First-principles data

europium(II) borohydride (#43) was studied in hybrid DFT (HSE06), where its calculated bandgap equals 2.9 eV.
Within DFT (r2SCAN), CaInAlF6 (P312) is found to have a powder SHG coefficient of 0.55 pm/V, a maximum SHG coefficient d for parallel pump and harmonic polarizations of 0.80 pm/V and a Miller's delta of 0.246 pm/V.
A missing Te atom in Cd4 Se1 Te3 (#215) was studied in hybrid DFT (HSE06) (remark: further charges may be stable), where its (2+/0) charge transition level above the VBM equals 1.06 eV and its (2+/0) charge transition level below the CBM equals 0.38 eV.
Within DFT (r2SCAN), TaNbCo2Si2 (P-4m2) is found to have a lowest zone-center optical phonon frequency (negative if imaginary) of 148.5 1/cm, an average high-frequency dielectric constant of 19.12 and a long-wavelength refractive index n_∞ averaged over polarisation directions of 4.373.
Within DFT (r2SCAN), Cr1 Ir6 Mo1 (#187) (remark: metallic, and in good metals electrons carry most of the heat) is found to have a bulk modulus divided by modulus of rigidity of 1.81, a v_l of 5.52 km/s, a transverse wave speed c_T of 3.12 km/s, a Debye velocity of 3.47 km/s, a Debye temperature T_D of 427 K and a minimum phonon thermal conductivity of 1.1 W/mK.
Within r²SCAN+rVV10, Ir1 Pd1 Te4 (#10) is found to have an elastic modulus c11 of 68.8 GPa, an elastic modulus c12 of 33.5 GPa, an elastic modulus c13 of 39.2 GPa, an elastic modulus c22 of 142 GPa, an elastic modulus c23 of 44.7 GPa and an elastic modulus c33 of 145 GPa.
Within DFT (r2SCAN), Al1 Mg2 Na1 S4 (#121) is found to have a r2SCAN band gap without spin-orbit coupling of 4.03 eV.
Ia-3d Y₃Al₅O₁₂(110)/Cmme Pb₂OClF(001) was studied in r²SCAN+rVV10, where its shortest distance across the interface equals 1.74 angstrom.